Calculated properties

Ba2Cu2FeO6 (R-3m); r2SCAN+U; Cu–O nearest-neighbor distance 1.81 angstrom; Fe–O nearest-neighbor distance 1.99 angstrom; Ba–O nearest-neighbor distance 2.77 angstrom
ZnS, Co migration by the interstitial mechanism, zinc-blende, charge +1, unpaired electrons: 2; r²SCAN (remark: this method missed its lab check); three-dimensional diffusion barrier 0.59 eV